First-principles data

compound & space group & theory & remark & result \\
\hline
cubic FeAu & Pm-3m & PBEsol & not the ground state & unit cell volume 29.05 Å³; number of formula units Z 1; volume per atom 14.52 Å³ \\
Sc2Ti3Ir & R-3m & HSE06 & - & unit cell volume (hexagonal axes, 18 atoms) 337.9 Å³; volume per atom 18.77 Å³ \\
tetragonal SrCuZn & P4/nmm & r2SCAN & - & unit cell volume 141.0 Å³; number of formula units Z 2 \\
trigonal Ti3S3Se2Te & P3m1 & rVV10 & - & unit cell volume (9 atoms) 197.8 Å³ \\
monoclinic HfPtZn & P21/m & MACE-MPA-0 (machine-learned potential) & - & unit cell volume 103.2 Å³; number of atoms in the cell 6 \\
tetragonal Al4NP2As & P-4m2 & BEEF-vdW & - & unit cell volume 146.2 Å³; number of atoms in the cell 8 \\
NbWSi & P-62m & WC & - & unit cell volume (Z = 3) 137.9 Å³ \\
Sc2Al & P63/mmc & vdW-DF2 & - & unit cell volume (6 atoms) 130.6 Å³; volume per atom 21.76 Å³ \\
sinoite (Si2N2O) & - & PET-MAD-S 1.6+D3(BJ) (machine-learned potential) & - & unit cell volume (Z = 4) 235.4 Å³ \\
orthorhombic BaI2 & - & r2SCAN+D4 & - & unit cell volume 509.4 Å³; number of formula units Z 4 \\
cubic YNi4Sn & F-43m & r2SCAN & - & unit cell volume (Z = 4) 342.5 Å³; volume per atom 14.27 Å³ \\
rhombohedral CsLuTeSe & R3m & r2SCAN+D3(BJ)-ATM & - & unit cell volume (hexagonal axes) 409.6 Å³; number of formula units Z 3; volume per atom 34.13 Å³ \\
tetragonal BaSrRu2O6 & P4/mmm & PBE & - & unit cell volume 128.3 Å³; number of atoms in the cell 10; volume per atom 12.83 Å³ \\
tetragonal WP & P42mc & r2SCAN & - & unit cell volume (Z = 4) 115.6 Å³ \\
rock-salt LaTe & Fm-3m & PBE & - & unit cell volume (8 atoms) 272.6 Å³; volume per atom 34.07 Å³ \\
monoclinic DyAcPdTe3 & P21/m & r2SCAN+rVV10 & - & unit cell volume (Z = 2) 360.7 Å³ \\
orthorhombic La4CoBiSb & Amm2 & r2SCAN & - & unit cell volume 425.3 Å³; number of formula units Z 2; volume per atom 30.38 Å³ \\
Hg2In2ZrCl6 & C2/m & r2SCAN+rVV10 & - & unit cell volume (Z = 2) 639.1 Å³; volume per atom 29.05 Å³ \\
hexagonal Nd(OH)3 & - & r2SCAN+rVV10 & - & unit cell volume (14 atoms) 131.9 Å³ \\
monoclinic In4PAs2Sb & Cm & PBEsol & - & unit cell volume 463.6 Å³; number of formula units Z 2; volume per atom 28.98 Å³ \\
diamond-cubic Ge & Fd-3m & GFN1-xTB (tight binding) & - & unit cell volume 195.0 Å³; number of atoms in the cell 8 \\
cubic Nb7WCo16 & P-43m & SevenNet-l3i5 (machine-learned potential) & - & unit cell volume (24 atoms) 305.1 Å³; volume per atom 12.71 Å³ \\
tetragonal LaNiCuGe2 & P4/nmm & r2SCAN & - & unit cell volume (Z = 2) 175.2 Å³; volume per atom 17.52 Å³ \\
AlCrO4F & P63/mmc & r2SCAN+rVV10 & - & unit cell volume 550.6 Å³; number of atoms in the cell 42 \\
LiVF4 & P21/c & PBE+U & - & unit cell volume (12 atoms) 138.8 Å³ \\
orthorhombic BaRhO2 & Cmcm & r2SCAN+D3(BJ) & - & unit cell volume (Z = 4) 266.2 Å³ \\
tetragonal AuPO4 & I-4 & LDA & - & unit cell volume (12 atoms) 143.7 Å³ \\
monoclinic GeSiN2O & P21 & PBE & - & unit cell volume 131.9 Å³; number of atoms in the cell 10 \\
orthorhombic CrCl2 & Pnnm & PBE+D3 & D3 may have made this false & unit cell volume (Z = 2) 128.5 Å³ \\
orthorhombic Cr2B & - & r2SCAN & - & unit cell volume (48 atoms) 452.6 Å³ \\
tetragonal Ti4CN3 & I4/mmm & r2SCAN & - & unit cell volume (16 atoms) 154.2 Å³; volume per atom 9.640 Å³ \\
cubic Ca2YSbO6 & Fm-3m & SCAN+rVV10 & - & unit cell volume 553.2 Å³; number of atoms in the cell 40 \\